Crystal	Space group	Functional	Absolute value of the nuclear quadrupole coupling constant of nickel [MHz]	Highest-frequency Ni NQR line [MHz]
ScNiAl5	P4/mmm	r2SCAN	1.31	0.656